| formula | space group | case | functional | remark | result |
|---|---|---|---|---|---|
| In5Sn | Cmmm | (131) surface | r2SCAN | perhaps lowered by a distortion | E_surf 0.3 J/m^2 |
| cubic perovskite cesium cadmium fluoride | - | holes | r2SCAN+SOC | - | (PF/τ)_max (300 K) 34 ×10¹⁰ W/(m K² s); (PF/τ)_max (600 K) 62 ×10¹⁰ W/(m K² s); (PF/τ)_max (900 K) 84 ×10¹⁰ W/(m K² s) |
| C10H17 | P-1 | - | r2SCAN+rVV10 | - | magnetization M 0.0 Bohr magnetons per atom |
| NdCu3Fe4O12 | Im-3 | - | r2SCAN+U | - | density ρ 6.15 g/cm3; energy relative to competing phases 0 meV per atom |
| Ra₂B₅O₉I | Pnn2 | oxygen antisite on the iodine site (OI), site 2a at 0 0 0.64 | HSE06 | - | acceptor level (0/−) above Ev 1.41 eV; acceptor level (0/−) below Ec 3.93 eV |
| MnSe (manganese(II) selenide) | Amm2 | - | r2SCAN shifted to the HSE06 gap | - | theoretical energy difference ΔE (absorption onset minus band gap) 0.40 eV; threshold energy for direct absorption of 10 per micrometer 2.97 eV; absorption coefficient at 589 nm from direct transitions 0.00 per μm; photovoltaic efficiency limit of a 0.5 μm film from direct optical transitions 8.1 % |
| PbIn4P4Se | R3m | on the lattice of CdIn4P4Se | PBEsol | - | minimum optical phonon frequency ω_min at the Γ point (imaginary modes negative) -34.83 cm⁻¹ |
| Sr₄PbO₆ | R3̄c | - | r2SCAN | - | formation enthalpy -2.5 eV atom⁻¹ |